Calculated properties

According to r²SCAN, Ba₂Ir₃O₉ (space group I23) has an energy above hull (E_hull) of 0.0 meV atom⁻¹, a cohesion energy of 5.24 eV/atom, a DOS at E_F of 0.33 per eV per atom, a γ_band of 10.9 mJ/(mol K²), a density of 7.82 g/cc and a ΔE_f with SOC of -1.626 eV/atom.
At the r2SCAN+rVV10 level, Ag₂MnTe₃ (space group C2/c) shows an energy above hull (E_hull) of 62 meV atom⁻¹, a cohesion energy of 3.07 eV/atom, a DOS at E_F of 0.30 per eV per atom, a γ_band of 4.32 mJ/(mol K²), a density of 7.16 g/cc and a ΔE_f with SOC of -0.180 eV/atom.
At the r²SCAN level, CuPdP₂O₇ (space group C2/c) shows an isochoric heat capacity C_V at T = 50 K of 30 J/(mol K), an isochoric heat capacity C_V at T = 100 K of 74 J/(mol K), an isochoric heat capacity C_V at T = 200 K of 138 J/(mol K), an isochoric heat capacity C_V at T = 298 K of 178 J/(mol K), an isochoric heat capacity C_V at T = 600 K of 236 J/(mol K) and an isochoric heat capacity C_V at T = 1000 K of 258 J/(mol K).
According to PBEsol+DMFT, GdNiGa4Ge2 (space group R-3m) has a linear specific heat coefficient γ of 4.160 mJ/(mol K²).
According to r²SCAN, ScRu₂Al (space group Imm2) has an energy above hull (E_hull) of 72 meV atom⁻¹, a cohesion energy of 5.62 eV/atom, a DOS at E_F of 0.52 per eV per atom, a γ_band of 4.92 mJ/(mol K²) and a density of 7.59 g/cc.
According to PET-OMAD-S (machine-learned potential), cristobalite-like boron phosphate (BPO4) (at 8 GPa) has a min. optical phonon freq. at Γ (imag. as negative) of 263.9 1/cm, a direction-averaged CLTE at 300 K of 2.767 ×10⁻⁶ K⁻¹, a mode-averaged Grüneisen parameter at T = 300 K of 0.308, a heat capacity at 300 K under constant pressure of 77.22 J/(mol K) and a 298.15 K entropy of 59.754 J/(mol K). When BPO4 (I-4) at ambient pressure is measured, the linear thermal expansion coefficient is 9 10⁻⁶/K (298 to 1273 K).
According to r²SCAN, Ti₅Rh₃ (space group Im3̄m) has an energy above hull (E_hull) of 62 meV atom⁻¹, a cohesion energy of 5.61 eV/atom, a DOS at E_F of 1.18 per eV per atom, a γ_band of 22.32 mJ/(mol K²) and a density of 7.61 g/cc.
According to r²SCAN, NbW₅Mo₆ (space group Immm) has an energy above hull (E_hull) of 0.0 meV atom⁻¹, a cohesion energy of 6.72 eV/atom, a DOS at E_F of 0.44 per eV per atom, a γ_band of 12.5 mJ/(mol K²), a density of 13.82 g/cc and a ΔE_f with SOC of -0.038 eV/atom.